Computed values

At the r2SCAN level, monoclinic La8Co2Pd3 (space group #12) shows an energy above the hull (EAH) of 110 meV atom⁻¹, a cohesive energy of the solid of 4.41 eV/atom, a Fermi-level density of states of 0.83 per eV per atom, a Sommerfeld constant without mass enhancement of 25.5 mJ/(mol K²) and a ρ_calc of 6.44 g/cm3.